First-principles data

[DFT (PBEsol)] Si3C2Ge (Cm): volume of the conventional unit cell = 331.9 Å³, number of formula units Z = 4, volume per atom = 13.83 Å³
[r²SCAN+U] MoAsO₄ (Cc): unit cell volume (Z = 4) = 271.4 Å³
[optB88-vdW] CdPbAsSb (Cc): cell volume V = 556.7 Å³, number of atoms in the cell = 16
[DFT (PBEsol)] CuRh₂ScB (P4/mmm): unit-cell volume = 66.17 Å³, number of formula units Z = 1, volume per atom = 13.23 Å³
[DFT-LDA] Hf3TiMo2N6 (P-62m): unit-cell volume = 121.9 Å³, number of atoms in the cell = 12, volume per atom = 10.16 Å³
[r²SCAN+D4] P₂BrCl₅O (P-1): unit-cell volume = 487.8 Å³, number of formula units Z = 2
[DFT (PBEsol)] Al₇N₂P₃As₂ (R3m): cell volume (hexagonal axes) = 756.7 Å³, number of formula units Z = 3
[DFT (PBEsol)] ZrTiO4 (I-4m2): cell volume = 152.6 Å³, number of atoms in the cell = 12, volume per atom = 12.71 Å³
[r²SCAN0] CaBaCs₂Cl₆ (Fm-3m): volume of the conventional unit cell = 1467 Å³, number of formula units Z = 4, volume per atom = 36.67 Å³
[hybrid DFT (HSE06)] hexagonal GaYO₃ (P6₃cm): unit cell volume = 367.8 Å³, number of formula units Z = 6, volume per atom = 12.26 Å³
[DFT (r2SCAN)] W₈Sn₅O₂₂ (P6₃/m): volume of the conventional unit cell = 965.3 Å³, number of atoms in the cell = 70
[r²SCAN+rVV10] HgAgCs₂Br₆ (I4/mmm): unit cell volume (Z = 2) = 659.0 Å³, volume per atom = 32.95 Å³